Calculated properties

Task: estimate the r2SCAN+rVV10 result for BaHgCl2F in I4/mmm.
Answer: conventional cell volume (20 atoms) 484.0 Å³ and volume per atom 24.20 Å³

Task: estimate the r2SCAN result for alpha-ZnCl$_2$.
Answer: conventional cell volume 309.6 Å³, number of atoms in the cell 12 and volume per atom 25.80 Å³

Task: estimate the AM05 result for nickeline (NiAs).
Answer: conventional cell volume (Z = 2) 55.93 Å³

Q: What does PBEsol give for monoclinic SrPbTi$_6$O$_{14}$ in Pm?
A: The conventional cell volume is 265.9 Å³, the number of formula units Z is 1 and the volume per atom is 12.08 Å³.